Calculated properties

When LaIrZn2Al (Imm2) is calculated with r2SCAN meta-GGA, the elastic shear modulus is 26.9 GPa, the Young's modulus is 73.7 GPa, the Poisson's ratio is 0.37, the theoretical density is 8.41 g/cm³, the hydrostatic bulk modulus is 92.8 GPa and the universal anisotropy index A^U is 1.4.